{"compound": "YGaBr₆", "space_group": "Fm3̄m", "method": "AM05", "unit cell volume (32 atoms) [Å³]": 1201}
{"compound": "GeBiSe3", "space_group": "P-31m", "method": "SCAN+rVV10", "volume of the conventional unit cell [Å³]": 279.3, "number of formula units Z": 2}